First-principles data

[r2SCAN] Cs2Pd3ScF12 (space group R-3m, No. 166): distance to the convex hull = 29 meV/atom, cohesive energy of the solid = 4.03 eV per atom, total density of states (TDOS) at E_F = 0.014 per eV per atom, bare Sommerfeld coefficient = 0.5 mJ/(mol K²), ρ_calc = 4.50 g/cm3
[PET-MAD, harmonic, on a structure that the potential relaxed and DFT didn't] SrMg5Ge3 (space group Pnma): edge ratio ν_high/ν_low of the lowest-lying vibrational band gap predicted by an ML potential (1 for a gapless spectrum) = 1.06, zero-point energy from a machine-learned potential = 33.2 meV/atom, S_vib (298 K, MLIP) = 288.0 J/(mol K)
[r2SCAN] Hf4RhGa3 (space group Pmm2, No. 25): distance to the convex hull = 51 meV/atom, cohesive energy of the solid = 5.56 eV per atom, total density of states (TDOS) at E_F = 0.52 per eV per atom, bare Sommerfeld coefficient = 9.76 mJ/(mol K²), ρ_calc = 11.57 g/cm3, formation enthalpy with spin-orbit coupling = -0.641 eV per atom
[r2SCAN] CeAm4N5 (space group R-3m, No. 166): distance to the convex hull = 0.0 meV/atom, cohesive energy of the solid = 5.09 eV per atom, total density of states (TDOS) at E_F = 0.92 per eV per atom, bare Sommerfeld coefficient = 21.6 mJ/(mol K²), ρ_calc = 12.37 g/cm3, formation enthalpy with spin-orbit coupling = -1.468 eV per atom
[r2SCAN] CoTi6N4 (space group Cmcm, No. 63): distance to the convex hull = 19 meV/atom, cohesive energy of the solid = 6.27 eV per atom, total density of states (TDOS) at E_F = 0.48 per eV per atom, bare Sommerfeld coefficient = 12.3 mJ/(mol K²), ρ_calc = 5.58 g/cm3
[r2SCAN] Pd2Bi (space group I4/mmm): distance to the convex hull = 31 meV/atom, cohesive energy of the solid = 3.73 eV per atom, total density of states (TDOS) at E_F = 0.39 per eV per atom, bare Sommerfeld coefficient = 2.73 mJ/(mol K²), ρ_calc = 12.56 g/cm3, formation enthalpy with spin-orbit coupling = -0.170 eV per atom
[PBEsol+DMFT] Zr5TiN6 (space group P-6m2, No. 187): electronic heat capacity coefficient = 7.21 mJ/(mol K²)
[r2SCAN] MgPd5P (space group P4/mmm, No. 123): V(300 K) = 15.25 A^3/atom, ρ(300 K) = 9.14 g/cm3, static bulk modulus B_0 = 158 GPa, bulk modulus of elasticity at 0 K = 155 GPa, bulk modulus of elasticity at 300 K = 150 GPa, C_p(300 K) = 168.7 J/(mol K)
[r2SCAN+rVV10] Ba2MgZnSb4 (space group I-4m2, No. 119): distance to the convex hull = 4 meV/atom, cohesive energy of the solid = 3.23 eV per atom, total density of states (TDOS) at E_F = 0.12 per eV per atom, bare Sommerfeld coefficient = 2.32 mJ/(mol K²), ρ_calc = 5.74 g/cm3, formation enthalpy with spin-orbit coupling = -0.845 eV per atom
[r2SCAN] La2PdCuSi2 (space group P-6m2, No. 187): distance to the convex hull = 10 meV/atom, cohesive energy of the solid = 5.02 eV per atom, total density of states (TDOS) at E_F = 0.30 per eV per atom, bare Sommerfeld coefficient = 4.26 mJ/(mol K²), ρ_calc = 6.32 g/cm3
[PBEsol+DMFT] SrRh2Zn2 (space group I4/mmm), (100) surface, 10.6 Å film: electronic heat capacity coefficient = 6.670 mJ/(mol K²)
[PBEsol+DMFT] LiRuO2 (space group Pnnm, No. 58): electronic heat capacity coefficient = 8.128 mJ/(mol K²)
[PBEsol+DMFT] VRh2Ga (space group I4/mmm, No. 139): electronic heat capacity coefficient = 13.744 mJ/(mol K²)
[PBEsol+DMFT] Nb2WMoCo8 (space group P3m1, No. 156): electronic heat capacity coefficient = 63.42 mJ/(mol K²)
[PBEsol+DMFT] Pd3Te2(100) (space group Cmcm, No. 63), 3.9 Å film: electronic heat capacity coefficient = 7.585 mJ/(mol K²)
[r2SCAN+rVV10] KGeH (space group P21/m, No. 11): S_vib at 50 K = 12.6 J/(mol K), S_vib at 100 K = 34.5 J/(mol K), S_vib at 200 K = 65.1 J/(mol K), S_vib at 298 K = 86.1 J/(mol K), S_vib at 600 K = 128.4 J/(mol K), S_vib at 1000 K = 162.9 J/(mol K)